DFT results

* Cs2KTlF6 (cesium potassium thallium fluoride) in Fm-3m: r²SCAN Tl–F nearest-neighbor distance 2.17 Å, K–F nearest-neighbor distance 2.53 Å, Cs–F nearest-neighbor distance 3.33 Å
* Ca9Y3Co4O24 in P1: r2SCAN+U Co–O nearest-neighbor distance 1.77 Å, Y–O nearest-neighbor distance 2.29 Å, Ca–O nearest-neighbor distance 2.30 Å
* LuPoBr in Pmmn: r2SCAN+rVV10 Lu–Br nearest-neighbor distance 2.76 Å, Lu–Po nearest-neighbor distance 3.06 Å
* MgInAlTe4 in I-4: r2SCAN+rVV10 Al–Te nearest-neighbor distance 2.63 Å, Mg–Te nearest-neighbor distance 2.80 Å, In–Te nearest-neighbor distance 2.81 Å
* Hf3Mn2Si3 (hafnium manganese silicide) in Cmcm: r²SCAN Mn–Si nearest-neighbor distance 2.34 Å, Hf–Si nearest-neighbor distance 2.72 Å
* Pd3Ga2 in R-3m: r²SCAN Pd–Ga nearest-neighbor distance 2.53 Å
* CdRhPuO6 (cadmium rhodium plutonium oxide) in P-31c: r2SCAN+U Rh–O nearest-neighbor distance 2.01 Å, Pu–O nearest-neighbor distance 2.03 Å, Cd–O nearest-neighbor distance 2.28 Å
* Mg-Ga-Al compound MgGaAl6 in Amm2: r²SCAN nearest-neighbour spacing d(Al–Al) 2.81 Å, Ga–Al nearest-neighbor distance 2.81 Å, Mg–Ga nearest-neighbor distance 2.85 Å
* Co2ThSiC in Cmcm: r²SCAN Co–C nearest-neighbor distance 1.81 Å, Co–Si nearest-neighbor distance 2.40 Å, Th–C nearest-neighbor distance 2.64 Å
* Mn-Co-Ru compound Mn4CoRu in Cmmm: r²SCAN Mn–Co nearest-neighbor distance 2.56 Å, Mn–Ru nearest-neighbor distance 2.58 Å
* Pd-Pt-Bi compound PdPtBi4 in P21/c: r2SCAN+rVV10 Pd–Bi nearest-neighbor distance 2.77 Å, Pt–Bi nearest-neighbor distance 2.78 Å
* Sc3NbO (scandium niobium oxide) in Pm-3m: r²SCAN Sc–O nearest-neighbor distance 2.21 Å, Sc–Nb nearest-neighbor distance 3.13 Å
* Sr2YCu3O6 (strontium yttrium copper oxide) in P4/mmm: r²SCAN Cu–O nearest-neighbor distance 1.80 Å, Y–O nearest-neighbor distance 2.39 Å, Sr–O nearest-neighbor distance 2.72 Å
* NaGaNpO5 (sodium gallium neptunium oxide) in C2/c: r²SCAN Ga–O nearest-neighbor distance 1.84 Å, Np–O nearest-neighbor distance 2.03 Å, Na–O nearest-neighbor distance 2.36 Å
* FeMnSc2Si2C in Cm: r²SCAN Fe–C nearest-neighbor distance 1.82 Å, Mn–C nearest-neighbor distance 1.82 Å, Fe–Si nearest-neighbor distance 2.30 Å, Mn–Si nearest-neighbor distance 2.32 Å, Sc–C nearest-neighbor distance 2.38 Å
* ZnC2H6 in P21/c: r2SCAN+rVV10 C–H nearest-neighbor distance 1.09 Å, Zn–C nearest-neighbor distance 1.93 Å
* Ti4Fe2Si5 (titanium iron silicide) in Ibam: r²SCAN Fe–Si nearest-neighbor distance 2.40 Å, nearest-neighbour spacing d(Si–Si) 2.44 Å, Ti–Si nearest-neighbor distance 2.45 Å
* Y8Ni in P-62m: r²SCAN Y–Ni nearest-neighbor distance 2.83 Å, nearest-neighbour spacing d(Y–Y) 3.39 Å
* LaNiRuSi2 (lanthanum nickel ruthenium silicide) in I-4m2: r²SCAN Ni–Si nearest-neighbor distance 2.36 Å, Ru–Si nearest-neighbor distance 2.36 Å, La–Si nearest-neighbor distance 3.18 Å
* Ca-Zn-Sn compound CaZn2Sn2 in C2/m: r²SCAN nearest-neighbour spacing d(Zn–Zn) 2.53 Å, Zn–Sn nearest-neighbor distance 2.69 Å, Ca–Sn nearest-neighbor distance 3.29 Å
* Y-Ag-Al compound YAg4Al8 in I4/mmm: r²SCAN nearest-neighbour spacing d(Al–Al) 2.66 Å, Ag–Al nearest-neighbor distance 2.67 Å, Y–Al nearest-neighbor distance 3.22 Å
* Ni7Si8 (nickel silicide) in P2/m: r²SCAN Ni–Si nearest-neighbor distance 2.28 Å, nearest-neighbour spacing d(Ni–Ni) 2.35 Å
* Cs3PbIn3Br8 (cesium lead indium bromide) in R-3m: r2SCAN+rVV10 Pb–Br nearest-neighbor distance 3.05 Å, In–Br nearest-neighbor distance 3.30 Å, Cs–Br nearest-neighbor distance 3.56 Å
* CaMgSi (calcium magnesium silicide) in P21/m: r²SCAN Mg–Si nearest-neighbor distance 2.74 Å, Ca–Si nearest-neighbor distance 3.05 Å
* K5YbMo4O16 in C2/c: r²SCAN Mo–O nearest-neighbor distance 1.73 Å, Yb–O nearest-neighbor distance 2.20 Å, K–O nearest-neighbor distance 2.59 Å
* Cu-Al compound Cu5Al6 in Immm: r²SCAN Cu–Al nearest-neighbor distance 2.50 Å
* C8H18N3OP in P-1: r2SCAN+rVV10 H–N nearest-neighbor distance 1.02 Å, C–H nearest-neighbor distance 1.09 Å, C–N nearest-neighbor distance 1.46 Å, P–O nearest-neighbor distance 1.49 Å
* Sr-Mg-In-Sn compound Sr2MgIn3Sn4 in P-4m2: r²SCAN In–Sn nearest-neighbor distance 2.80 Å, Mg–Sn nearest-neighbor distance 2.95 Å, Sr–Sn nearest-neighbor distance 3.76 Å
* C13H13AgN4O4S in P-1: r2SCAN+rVV10 N–H nearest-neighbor distance 1.02 Å, C–H nearest-neighbor distance 1.08 Å, C–O nearest-neighbor distance 1.23 Å, O–N nearest-neighbor distance 1.25 Å, C–N nearest-neighbor distance 1.34 Å, nearest-neighbour spacing d(C–C) 1.38 Å
* PdGaAl in I4mm: r²SCAN Ga–Al nearest-neighbor distance 2.61 Å, Pd–Ga nearest-neighbor distance 2.68 Å
* SrPtAuSb2 in P21/m: r²SCAN Pt–Sb nearest-neighbor distance 2.63 Å, Au–Sb nearest-neighbor distance 2.83 Å, Sr–Au nearest-neighbor distance 3.34 Å
* SrNbO2N in Ima2: r²SCAN Nb–O nearest-neighbor distance 1.94 Å, Nb–N nearest-neighbor distance 1.96 Å, Sr–O nearest-neighbor distance 2.57 Å